Simulation summary

Q: What does a study of an altermagnet's splitting in HSE06 (with r²SCAN's k-mesh correction) give for CuMgO2 (space group I41/amd) (remark: from a coarse k-mesh)?
A: The average altermagnetic spin splitting (HSE06) is 0.060 eV.

Q: What does PBEsol give for trigonal Mg<sub>2</sub>Y<sub>2</sub>LuIn (space group P-3m1, trigonal) (ε<sub>biax</sub> = +1.5% in the (0001) plane, all other strains zero)?
A: The min. optical phonon freq. at Γ (imag. as negative) is 72.65 cm^-1.

Q: What does r²SCAN with HSE06 band edges give for the point defect La<sub>Ta</sub> in orthorhombic LaTa<sub>3</sub>O<sub>9</sub> (space group Pnma, orthorhombic) (8d site (0.22, 0.0, 0.28), growth conditions most favorable to the defect)?
A: The charge-state +2 formation energy (E<sub>F</sub> at the VB maximum) is 2.26 eV, the charge-state +1 formation energy (E<sub>F</sub> at the VB maximum) is 3.71 eV, the charge-state 0 formation energy (E<sub>F</sub> at the VB maximum) is 5.18 eV and the charge-state -2 formation energy (E<sub>F</sub> at the VB maximum) is 6.90 eV.

Q: What does r2SCAN give for PdCu4Au (space group F-43m)?
A: The imaginary part of the interband dielectric function at 3 eV is 9.7 and the imaginary part of the interband dielectric function at 5 eV is 3.5.